Calculated properties

With r²SCAN with HSE06 band edges, we obtain for a Mg_Sc center in orthorhombic LaScO3 (space group Pnma, orthorhombic) a free-to-bound emission linewidth at 300 K (electron capture in charge state 0) of 0.62 eV.
With r²SCAN with HSE06 band edges, we obtain for a Mg_Al center in Zn2AlO2N (space group Cmc2_1, orthorhombic) (remark: further charges may be stable) a free-to-bound emission linewidth at 300 K (electron capture in charge state 0) of 0.52 eV.
With r²SCAN with HSE06 band edges, we obtain for a Pt_Ga center in GaAs (remark: further charges may be stable) an emission bandwidth at 300 K for hole capture by a center of charge -1 of 0.21 eV.
With r²SCAN with HSE06 band edges, we obtain for a V_K center in K3Zn2F7 (space group I4/mmm, tetragonal) (Wyckoff 4e, x = 0, y = 0, z = 0.18) (remark: further charges may be stable) a free-to-bound emission linewidth at 300 K (electron capture in charge state 0) of 0.78 eV.